PET-MAD, by classical dynamics at 300 K gives PKU-5 (Al4B6O15) (temperature: 1600) a linear thermal expansion coefficient at room temperature from molecular dynamics with a universal interatomic potential of 7.9 ppm/°C.